According to r²SCAN+U, monoclinic CuVF4 (P2_1) has a magnetic moment of 0.33 μB per atom. According to DFT (r2SCAN), monoclinic LiAg2PuO4 (P2/m) has a magnetic moment of 0.00 μB per atom. At the DFT (r2SCAN) level, monoclinic Rb2Li2SrF7 (C2/m) shows a magnetic moment of 0.08 μB per atom. According to r²SCAN+rVV10, orthorhombic Rb2PdAs2 (Cmcm) has a magnetic moment of 0.00 μB per atom. According to DFT (r2SCAN), tetragonal NiPd5Pt2 (I4/mmm) has a magnetic moment of 0.43 μB per atom. According to DFT (r2SCAN), Na2ZnP2O7 (P21/c) has a magnetic moment of 0.00 μB per atom. At the DFT (r2SCAN) level, Ti2CO (P4/mmm) shows a magnetic moment of 0.00 μB per atom. At the DFT (r2SCAN) level, ScZr3Fe8 (R3m) shows a magnetic moment of 1.17 μB per atom.